DFT results

formula & space group & functional & result \\
\hline
B2 caesium iodide & - & r2SCAN+rVV10 & volume of the conventional unit cell 93.36 Å³; number of atoms in the cell 2; volume per atom 46.68 Å³ \\
Al1 In1 Sb2 & P-4m2, #115 & GGA-PBEsol & volume of the conventional unit cell (4 atoms) 126.1 Å³ \\
CsTiF5 & P4/m & r²SCAN & volume of the conventional unit cell (7 atoms) 135.1 Å³ \\
Cu1 Ga5 Se8 & P-42m, #111 & r²SCAN & volume of the conventional unit cell 334.6 Å³; number of formula units Z 1 \\